amorphous Hf81La19 oxide by r²SCAN (remark: a learned potential made the glass) → static dielectric constant ε_0 20.578
CsNa2BiBr6 (cesium sodium bismuth bromide) in R3 by PBEsol+D3(BJ) → directional harmonic mean hole mass ⟨1/m_h*⟩⁻¹ 2.580 m0
Ca-Rh-In compound Ca2RhIn8 in P4/mmm by r²SCAN → ΔH_f -0.45 eV per atom
Ir-In-Pb compound Ir4In3Pb3 in P2/m by r²SCAN → a-axis length 5.556 Å, unit cell dimension b 4.617 Å, c-axis lattice parameter 8.069 Å, mass per unit volume 13.92 g/cm^3, mean nearest-neighbour distance 2.759 Å, lattice parameter β (conventional cell) 90.02 deg
Hf2 S1 Te3 in C2/m, 2D sheet, 3 layers by r2SCAN+SOC → density of electronic states g(E) within roughly 0.2 eV on either side of the Fermi level 0.154 states/eV per atom
CaAlNpO6 in P-31c by r²SCAN → m_e* (DOS) 15 m0, N_c at 300 K 1.4e+21 cm⁻³, CB1–CB2 separation 0.00 eV, effective mass of holes 3.7 m0, valence band DOS mass 3.8 m0, effective density of states at the valence band edge at 300 K 1.9e+20 cm⁻³
Ba2Pt2In3Sn in Cm by r²SCAN → elastic stiffness C44 46.1 GPa, elastic stiffness C55 20.2 GPa, elastic stiffness C66 19.5 GPa, elastic stiffness C15 1.2 GPa, elastic stiffness C25 0.8 GPa, elastic stiffness C35 -1.7 GPa
Na2CrNpSe4 in P2/m by HSE → calculated E_gap 0.50 eV